First-principles data

* Sr2MgCl6 in P-3: r²SCAN+rVV10 energy above the lowest-energy combination of other phases 40 meV/atom
* Hg2Rh4Mn2MgH in I4/mmm, No. 139: r²SCAN energy above the lowest-energy combination of other phases 55 meV/atom, total DOS at the Fermi energy 0.56 per eV per atom
* Ni27Sm12Sb20 in Pmm2, No. 25: r²SCAN+rVV10 energy above the lowest-energy combination of other phases -5 meV/atom, total DOS at the Fermi energy 0.48 per eV per atom
* Cs7(CN)Br6 in P1: r²SCAN energy above the lowest-energy combination of other phases 21 meV/atom
* MoMn2MgO6 in Pna21, No. 33: r²SCAN+U energy above the lowest-energy combination of other phases 29 meV/atom